## Mg₃Zr₄ [P6₃/m], neutral vacant Zr site (Va_Zr) (next to 3 Mg and 9 Zr), 28-atom cell, Zr-rich
PET-OMat-S (machine-learned potential) results
defect formation enthalpy ΔH_f: 1.9 eV

## ScBiSb2Se6, neutral Se vacancy (site 6 of 6) in a sheet, 20-atom cell, from the pure elements
r²SCAN results
defect formation enthalpy ΔH_f: 1.8 eV

## AgNaRbSb [P2₁/m], neutral Ag-on-Sb antisite (Ag_Sb), 32-atom cell, from the pure elements
HSE06 results
remark: doubtful: it includes the strain energy of another functional's geometry
defect formation enthalpy ΔH_f: 2.9 eV

## Sc3In2Al3N8 [P2/m], neutral N interstitial, 32-atom cell, from the pure elements
PET-OMat-S+D3(BJ) (machine-learned potential) results
defect formation enthalpy ΔH_f: 3.3 eV

## ordered SrGa₀.₅Al₃.₅ [P-4m2], neutral Al-on-Ga antisite (Al_Ga), 40-atom cell, from the pure elements
BEEF-vdW results
defect formation enthalpy ΔH_f: 0.2 eV

## CsLaCdTe3 [Cmcm], neutral La-on-Cd antisite, 36-atom cell, from the pure elements
r²SCAN results
defect formation enthalpy ΔH_f: -0.6 eV

## ordered In₀.₈Ga₀.₂P₀.₄As₀.₆ [P1], neutral vacant As site (Va_As) (site 3 of 3), 30-atom cell, from the pure elements
r²SCAN results
defect formation enthalpy ΔH_f: 2.9 eV

## antiperovskite Ba₃OSn, neutral vacant O site (Va_O), O-rich
r2SCAN+rVV10 results
defect formation enthalpy ΔH_f: 6.9 eV

## CuGaMg₆O₈ [P4/mmm], neutral vacant Mg site (Va_Mg) (site 1 of 3), 32-atom cell, from the pure elements
LDA results
remark: doubtful: it includes the strain energy of another functional's geometry
defect formation enthalpy ΔH_f: 5.0 eV

## N₃ZnZr₄ [P6₃/mmc], neutral vacant Zn site (Va_Zn), Zn-rich
r²SCAN results
defect formation enthalpy ΔH_f: 2.0 eV

## ordered In₀.₅Al₀.₅P₀.₅Sb₀.₅ [Cm], neutral vacant P site (Va_P) (site 2 of 4), 32-atom cell, from the pure elements
MACE-MPA-0+D3(BJ) (machine-learned potential) results
defect formation enthalpy ΔH_f: 2.9 eV

## CaMgO₈Sc₄ [R3m], neutral vacant Sc site (Va_Sc) (6-fold site), 28-atom cell, from the pure elements
MACE-MPA-0 (machine-learned potential) results
defect formation enthalpy ΔH_f: 11.7 eV

## CuRh₅Ti₄ [P4/mmm], neutral vacant Rh site (Va_Rh) (site 1 of 3), 40-atom cell, from the pure elements
r²SCAN results
defect formation enthalpy ΔH_f: 2.1 eV

## Ca3Cu4 [R-3], neutral C interstitial, 28-atom cell, Cu-rich
HSE06 results
remark: doubtful: it includes the strain energy of another functional's geometry
defect formation enthalpy ΔH_f: 1.8 eV

## Zr2InC [R-3m], neutral B interstitial, 52-atom cell, from the pure elements
PBEsol results
defect formation enthalpy ΔH_f: 1.2 eV

## CsH₆IrPb [P3m1], neutral vacant Pb site (Va_Pb), 72-atom cell, from the pure elements
PBEsol results
defect formation enthalpy ΔH_f: 1.7 eV

## Ca₃Zn [Cmcm], neutral vacant Ca site (Va_Ca) (6-fold site), 24-atom cell, Ca-rich
r²SCAN results
defect formation enthalpy ΔH_f: 1.5 eV

## InBr (indium(I) bromide) [Cmcm], neutral vacant Br site (Va_Br), 24-atom cell, Br-rich
r²SCAN results
remark: doubtful: it includes the strain energy of another functional's geometry
defect formation enthalpy ΔH_f: 2.9 eV

## BiCrF6 [R-3], neutral Bi-on-Cr antisite, 32-atom cell, from the pure elements
r2SCAN-L results
remark: doubtful: it includes the strain energy of another functional's geometry
defect formation enthalpy ΔH_f: 1.9 eV

## TiNi5Si [P4/mmm], neutral Si-on-Ti antisite, 28-atom cell, from the pure elements
r²SCAN results
defect formation enthalpy ΔH_f: 0.1 eV

## Ga3N2P [I-4m2], neutral Ga vacancy (next to 4 N), 30-atom cell, from the pure elements
PBEsol+D3 results
remark: doubtful: it includes the strain energy of another functional's geometry
defect formation enthalpy ΔH_f: 5.1 eV

## CaHfO₈P₂ [C2/m], neutral vacant O site (Va_O), O-rich
r²SCAN results
defect formation enthalpy ΔH_f: 4.4 eV

## CNNb₂ [P3m1], neutral interstitial H (Hᵢ), 32-atom cell, from the pure elements
PET-OMat-S (machine-learned potential) results
defect formation enthalpy ΔH_f: 1.3 eV

## Al₃Au₄GeSr₂ [P-4m2], neutral Al-on-Ge antisite (Al_Ge), 40-atom cell, from the pure elements
PET-MAD-S 1.6 (machine-learned potential) results
defect formation enthalpy ΔH_f: -0.6 eV

## Hf₃NiPt₂ [Cmcm], neutral vacant Ni site (Va_Ni), Ni-rich
r²SCAN results
defect formation enthalpy ΔH_f: 2.2 eV

## ordered AgBSe₀.₅S₁.₅ [C2], neutral vacant Ag site (Va_Ag), Ag-rich
r²SCAN results
defect formation enthalpy ΔH_f: 0.4 eV

## Al₃W [Pmm2], neutral W-on-Al antisite (W_Al) (site 1 of 3), 32-atom cell, Al-rich
PET-OMat-S (machine-learned potential) results
defect formation enthalpy ΔH_f: 1.4 eV

## B₃CaMo [P2₁/m], neutral vacant Mo site (Va_Mo), Mo-rich
r²SCAN results
defect formation enthalpy ΔH_f: 4.1 eV

## Bi₆MoO₁₂ [R-3], neutral vacant O site (Va_O), O-rich
r²SCAN results
defect formation enthalpy ΔH_f: 3.1 eV

## hexagonal yttrium indium oxide [P6₃cm], neutral vacant O site (Va_O), site 4b at 1/3 2/3 0.24, O-rich
r²SCAN results
defect formation enthalpy ΔH_f: 3.9 eV

## Au₃In₃PdSn₃ [P3m1], neutral Sn-on-Au antisite (Sn_Au) (next to 1 Au, 1 In and 6 Sn), 30-atom cell, from the pure elements
r²SCAN results
defect formation enthalpy ΔH_f: 1.0 eV

## AlBiO₃ [R-3], neutral vacant O site (Va_O), O-rich
r²SCAN results
defect formation enthalpy ΔH_f: 4.4 eV